| crystal | space group | theory | remark | Zr<sub>6</sub>CoAl<sub>2</sub>–Zr<sub>6</sub>CoGa<sub>2</sub> mixing energy (P-62m endmembers as reference) [meV/atom] |
|---|---|---|---|---|
| Zr<sub>6</sub>CoAlGa | P-6 | PBE | doubtful: it includes the strain energy of another functional's geometry | -0.189 |